Crystal	Symmetry	System	observed	Theory	Remark	Result
double perovskite Sr2ZnMoO6	I4/m	substitutional Nb impurity at the Mo site	-	r2SCAN with HSE06 band edges	-	transition level ε(+1/−1) measured from the VBM 0.83 eV; transition level ε(+1/−1) measured down from the CBM 2.81 eV
KTl2V3F12	R-3m	-	-	r2SCAN+U shifted to the HSE06 gap	-	refractive index perpendicular to the c axis at 589 nm 1.60; refractive index nc at 589 nm 1.66
Fe4Co3(100) slab	I4/mmm	5.6 Å film	-	GGA-PBEsol	-	electronic DOS in a window of about ±0.2 eV centered on the Fermi energy 0.853 states/eV per atom; degree of spin polarisation around EF -50.16 %; largest local spin magnetic moment μ_spin 2.932 Bohr magnetons
Ta2WO6	P42/mnm	-	-	r2SCAN+U	-	VB1–VB2 splitting in the spin channel of the VBM 0.69 eV
UAu2Al(010) slab	Pnma	UAl-terminated, with Au beneath and, on the other side, Au-terminated, with Au beneath	-	r2SCAN meta-GGA	-	average surface formation energy 1.36 J/m^2; mean tensile surface stress τ (in-plane average) 0.0 N/m
ordered Rb0.5Na0.5FeCl4	C2/m	-	-	r2SCAN+U+rVV10	-	electron DOS effective mass 21 m₀; Nc at 300 K 2.4e+21 cm⁻³; separation between the lowest conduction band and the next one of the same spin 0.00 eV; effective mass (holes) 6.2 m₀; density of states effective mass of holes 5.8 m₀; Nv at 300 K 3.5e+20 cm⁻³
Rh4NiZn	C2/m	(010) surface, 15.7 Å film	-	r2SCAN meta-GGA	-	surface energy 2.60 J/m^2
MgTiIrGa	F-43m	-	-	r2SCAN meta-GGA	-	11 component of the elastic stiffness tensor in Voigt notation 173 GPa; 12 component of the elastic stiffness tensor in Voigt notation 135 GPa; 44 component of the elastic stiffness tensor in Voigt notation 86.1 GPa
CrNi5As	P4/mmm	-	-	r2SCAN+SOC	-	spin magnetisation 0.44 T
C10H24Br2GeP2	C2/c	-	-	r2SCAN+rVV10 shifted to the HSE06 gap	-	refractive index n along [010] at λ = 589 nm 1.81; refractive index (589 nm, 30° from c) 1.84; index of refraction at 589 nm along a principal axis tilted 54° from a 1.95
Cu2NiO4	C2/m	-	-	r2SCAN+U	-	VB1–VB2 splitting in the spin channel of the VBM 0.08 eV
GdSiI	P-3m1	-	-	r2SCAN+rVV10	-	enthalpy of formation -1.16 eV/atom
La2MgSnO6	P21/c	-	-	HSE06 hybrid DFT	-	net spin moment 0.00 μ_B/atom
Nd2Tc2O7	Fd-3m	-	-	HSE06 hybrid DFT	-	ε_inf 5.35; index of refraction 2.31; birefringence magnitude 0.000; R (below Eg) 0.157; electronic polarizability 20.2 Å³ per formula unit
Rb3Tm2SbTe6	C2/m	-	-	r2SCAN+rVV10	4f levels left out	calculated E_gap 2.16 eV
C10H8Cl2N2OSV	P-1	-	-	HSE06 hybrid DFT	-	calculated E_gap 3.44 eV
YPtPdIn	P63mc	substitutional Ti impurity at the Y site, 1 in 8	-	r2SCAN meta-GGA	-	energy of substitution 1.81 eV
MgAg4Al2	R-3m	substitutional Sn impurity at the Mg site, 1 in 4	-	GGA-PBEsol	-	electronic DOS in a window of about ±0.4 eV centered on the Fermi energy 0.316 states/eV per atom
zinc hexafluorostannate(01-12) slab	R-3	-	-	r2SCAN+rVV10	-	valence band maximum below the vacuum level 10.27 eV
HfNbGa2	Amm2	-	-	r2SCAN meta-GGA	-	Nb quadrupolar coupling constant CQ (absolute value) 17.6 MHz; highest zero-field quadrupole resonance frequency of the Nb nuclei 2.81 MHz
CuGeBi2	I-42d	-	-	HSE06 hybrid DFT	-	calculated E_gap 0.00 eV
Na2HgSiS2Se2	Fmm2	-	-	r2SCAN meta-GGA	without LO-TO splitting	highest optical phonon frequency at Γ 495 cm⁻¹
CoFeAlO4	P41	-	CoFeAlO4 (spinel, Fd-3m): saturation moment per atom = 0.133 μB (0 K)	r2SCAN+U	-	net spin moment 0.29 μ_B/atom
ZrTaC2	R-3m	-	-	r2SCAN meta-GGA	-	Zr 4d PDOS at EF (states/eV/Zr atom) 0.30; Ta 5d PDOS at EF (states/eV/Ta atom) 0.44; C 2p PDOS at EF (states/eV/C atom) 0.15